Simulation summary

[rev-vdW-DF2] tantalum niobium telluride (Ta7Nb11Te24) (space group Pm): conventional cell volume = 1084 Å³, number of atoms in the cell = 42